Computed values

Within phonons alone in PBEsol, at 300 K, with spin-orbit coupling, B2 IrAl is found to have a resistivity due to phonon scattering at room temperature, calculated with spin-orbit interaction of 4.66 micro-ohm cm and an electron mean free path at room temperature including spin-orbit coupling of 86.4 nm.